Reported measurements

Task: give the experimental result for Cs2In6Ge3Te14 (trigonal, P-3m1, Z = 1).
Answer: unit cell volume 927 Å³

Task: give the experimental result for Be3Al2Si6O18 (beryl, P6/mcc, Z = 2, synthetic).
Answer: unit cell volume 674 Å³